Computed values

Al2FeIr2MgTi2 (P-4m2), 193Ir Mössbauer spectroscopy by r²SCAN => site-averaged isomer shift δ_IS (rel. to Ir metal) 1.13 mm/s